Calculated properties

Calculations on ordered BeTe$_{0.25}$S$_{0.75}$ (Pmc2$_{1}$, orthorhombic) (carriers: holes) with HSE06 with spin-orbit coupling where it matters, at 300 K yield a density-of-states mass of the holes in HSE06 of 0.73 mₑ. Calculations on CdBeS2 (Pna21) (carriers: holes) with HSE06 with spin-orbit coupling where it matters, at 300 K yield a density-of-states mass of the holes in HSE06 of 1.08 mₑ. Calculations on ZrTeSe$_{2}$ (Pm, monoclinic) with HSE06 with spin-orbit coupling where it matters, at 300 K yield a density-of-states mass of the holes in HSE06 of 1.33 mₑ and a density-of-states mass of the electrons in HSE06 of 0.72 mₑ.